Rb2Y2PaTe6 [C2/m, #12] | r²SCAN+rVV10 | Te 5s electron count per atom (filled states) 1.7 | occupied Te 5s band center relative to the valence band maximum -10.81 eV | Te 5p electron count per atom (filled states) 4.7 | occupied Te 5p band center relative to the valence band maximum -2.42 eV
C13H8BrClFNO [P-1, #2] | r²SCAN+rVV10 | N 2p electron count per atom (filled states) 3.5 | occupied N 2p band center relative to the valence band maximum -4.27 eV | Br 4p electron count per atom (filled states) 5.0 | occupied Br 4p band center relative to the valence band maximum -2.66 eV | Cl 3p electron count per atom (filled states) 5.1 | occupied Cl 3p band center relative to the valence band maximum -3.50 eV
SrIrGa3Al [Pmma, #51] | r²SCAN | Ir 5d electron count per atom (filled states) 8.2 | barycentre of the filled part of the Ir 5d band referenced to the Fermi energy -3.28 eV | Ga 4s electron count per atom (filled states) 1.2 | barycentre of the filled part of the Ga 4s band referenced to the Fermi energy -6.15 eV | Ga 4p electron count per atom (filled states) 2.3 | barycentre of the filled part of the Ga 4p band referenced to the Fermi energy -2.93 eV
Sc2Ni6Si [P-3m1, #164] | r²SCAN | Sc 3d electron count per atom (filled states) 1.9 | barycentre of the filled part of the Sc 3d band referenced to the Fermi energy -2.46 eV | Ni 3d electron count per atom (filled states) 8.9 | barycentre of the filled part of the Ni 3d band referenced to the Fermi energy -2.03 eV | Si 3p electron count per atom (filled states) 3.2 | barycentre of the filled part of the Si 3p band referenced to the Fermi energy -4.34 eV
K5AuO2I2 [Pbam] | r²SCAN+rVV10 | I 5p electron count per atom (filled states) 5.7 | occupied I 5p band center relative to the valence band maximum -3.28 eV
La3Mg2Pt2AuIn [Amm2, #38] | r²SCAN | La 5d electron count per atom (filled states) 2.3 | barycentre of the filled part of the La 5d band referenced to the Fermi energy -2.32 eV | La 4f electron count per atom (filled states) 0.2 | barycentre of the filled part of the La 4f band referenced to the Fermi energy -1.91 eV | Pt 5d electron count per atom (filled states) 9.0 | barycentre of the filled part of the Pt 5d band referenced to the Fermi energy -3.33 eV
PtAuSb [C2/m, #12] | r²SCAN | Sb 5p electron count per atom (filled states) 3.1 | barycentre of the filled part of the Sb 5p band referenced to the Fermi energy -4.21 eV
C9H24Al2N2 [P2/c, #13] | r²SCAN+rVV10 | N 2p electron count per atom (filled states) 3.2 | occupied N 2p band center relative to the valence band maximum -4.52 eV | H 1s electron count per atom (filled states) 0.8 | occupied H 1s band center relative to the valence band maximum -5.13 eV | Al 3p electron count per atom (filled states) 1.2 | occupied Al 3p band center relative to the valence band maximum -2.44 eV
K2InPuBr6 [P2_1/c, #14] | r²SCAN+U | Pu 5f electron count per atom (filled states) 5.3 | occupied Pu 5f band center relative to the valence band maximum -1.00 eV | Br 4p electron count per atom (filled states) 5.5 | occupied Br 4p band center relative to the valence band maximum -2.43 eV
KSn(SO4)F [P-1, #2] | r²SCAN | S 3p electron count per atom (filled states) 1.2 | occupied S 3p band center relative to the valence band maximum -7.06 eV | O 2p electron count per atom (filled states) 4.9 | occupied O 2p band center relative to the valence band maximum -3.84 eV | F 2p electron count per atom (filled states) 5.7 | occupied F 2p band center relative to the valence band maximum -4.07 eV
Yb2Ni3B6 [Cmmm] | r²SCAN | Yb 5d electron count per atom (filled states) 2.0 | barycentre of the filled part of the Yb 5d band referenced to the Fermi energy -4.59 eV | Yb 4f electron count per atom (filled states) 13.5 | barycentre of the filled part of the Yb 4f band referenced to the Fermi energy -0.91 eV | Ni 3d electron count per atom (filled states) 8.7 | barycentre of the filled part of the Ni 3d band referenced to the Fermi energy -2.57 eV
YAsSe [I4/mmm, #139] | r²SCAN | Y 4d electron count per atom (filled states) 1.9 | As 4s electron count per atom (filled states) 1.7 | barycentre of the filled part of the As 4s band referenced to the Fermi energy -10.52 eV | As 4p electron count per atom (filled states) 3.4 | barycentre of the filled part of the As 4p band referenced to the Fermi energy -2.83 eV | Se 4p electron count per atom (filled states) 4.6
K4CdBr6 [R-3c, #167] | r²SCAN+rVV10 | K 3p electron count per atom (filled states) 6.0 | occupied K 3p band center relative to the valence band maximum -11.88 eV | Cd 4d electron count per atom (filled states) 10 | occupied Cd 4d band center relative to the valence band maximum -6.88 eV | Br 4p electron count per atom (filled states) 5.7 | occupied Br 4p band center relative to the valence band maximum -0.99 eV
CsSrNbO4 [P2_1/m, #11] | r²SCAN | Cs 5p electron count per atom (filled states) 5.9 | occupied Cs 5p band center relative to the valence band maximum -6.35 eV | Nb 4d electron count per atom (filled states) 2.7 | occupied Nb 4d band center relative to the valence band maximum -2.30 eV | O 2p electron count per atom (filled states) 5.0 | occupied O 2p band center relative to the valence band maximum -1.15 eV
Ba2ScMg2Bi4 [C2/m, #12] | r²SCAN+rVV10 | Bi 6p electron count per atom (filled states) 4.5 | barycentre of the filled part of the Bi 6p band referenced to the Fermi energy -1.98 eV
LaSc5In3 [P-62m, #189] | r²SCAN | In 5s electron count per atom (filled states) 1.2 | barycentre of the filled part of the In 5s band referenced to the Fermi energy -5.76 eV | In 5p electron count per atom (filled states) 2.8 | barycentre of the filled part of the In 5p band referenced to the Fermi energy -1.77 eV
Na2LiSnBr6 [R3, #146] | r²SCAN+rVV10 | Sn 5s electron count per atom (filled states) 1.6 | occupied Sn 5s band center relative to the valence band maximum -6.30 eV | Sn 5p electron count per atom (filled states) 1.7 | Br 4p electron count per atom (filled states) 5.5 | occupied Br 4p band center relative to the valence band maximum -2.74 eV
Bi2NiCrO6 [P2_1/c, #14] | r²SCAN+U | Bi 6s electron count per atom (filled states) 1.8 | barycentre of the filled part of the Bi 6s band referenced to the Fermi energy -8.73 eV | Bi 6p electron count per atom (filled states) 1.3 | barycentre of the filled part of the Bi 6p band referenced to the Fermi energy -4.59 eV | Ni 3d electron count per atom (filled states) 8.2 | barycentre of the filled part of the Ni 3d band referenced to the Fermi energy -3.54 eV
Sr2Pd4InSn [P-3m1, #164] | r²SCAN | Pd 4d electron count per atom (filled states) 9.5 | barycentre of the filled part of the Pd 4d band referenced to the Fermi energy -2.91 eV | In 5s electron count per atom (filled states) 1.3 | barycentre of the filled part of the In 5s band referenced to the Fermi energy -5.88 eV | In 5p electron count per atom (filled states) 2.3 | barycentre of the filled part of the In 5p band referenced to the Fermi energy -2.54 eV
BaMg2Ge2 [I4/mmm, #139] | r²SCAN | Ba 5p electron count per atom (filled states) 6.0 | barycentre of the filled part of the Ba 5p band referenced to the Fermi energy -14.00 eV | Ge 4s electron count per atom (filled states) 1.7 | barycentre of the filled part of the Ge 4s band referenced to the Fermi energy -8.59 eV | Ge 4p electron count per atom (filled states) 4.0 | barycentre of the filled part of the Ge 4p band referenced to the Fermi energy -2.38 eV
Rb2CrBrCl3 [Aea2] | r²SCAN+U+rVV10 | Rb 4p electron count per atom (filled states) 6.0 | occupied Rb 4p band center relative to the valence band maximum -10.99 eV | Cr 3d electron count per atom (filled states) 4.6 | occupied Cr 3d band center relative to the valence band maximum -2.15 eV | Br 4p electron count per atom (filled states) 5.7 | occupied Br 4p band center relative to the valence band maximum -3.02 eV
Y4CNSe2 [P2/m, #10] | r²SCAN | Se 4p electron count per atom (filled states) 4.6 | barycentre of the filled part of the Se 4p band referenced to the Fermi energy -4.36 eV
Fe13Ge3 [Pm-3m] | r²SCAN | Fe 3d electron count per atom (filled states) 6.8 | barycentre of the filled part of the Fe 3d band referenced to the Fermi energy -2.66 eV | Ge 4s electron count per atom (filled states) 1.5 | barycentre of the filled part of the Ge 4s band referenced to the Fermi energy -10.07 eV | Ge 4p electron count per atom (filled states) 3.4 | barycentre of the filled part of the Ge 4p band referenced to the Fermi energy -4.62 eV
Sc3Cr2Mn7 [C2, #5] | r²SCAN | Sc 3d electron count per atom (filled states) 1.9 | barycentre of the filled part of the Sc 3d band referenced to the Fermi energy -1.45 eV | Cr 3d electron count per atom (filled states) 5.1 | barycentre of the filled part of the Cr 3d band referenced to the Fermi energy -2.15 eV | Mn 3d electron count per atom (filled states) 5.6 | barycentre of the filled part of the Mn 3d band referenced to the Fermi energy -3.09 eV